DFT results

formula  space group  functional  result
diantimony tritelluride (Sb2Te3)  #166  PET-MAD-S 1.6+D3(BJ) (machine-learned potential)  volume of the unit cell (hexagonal axes) 493.2 Å³; number of atoms in the cell 15; volume per atom 32.88 Å³
GaBPSb  #24  MACE-MPA-0 (machine-learned potential)  unit cell volume 307.3 Å³; number of formula units Z 4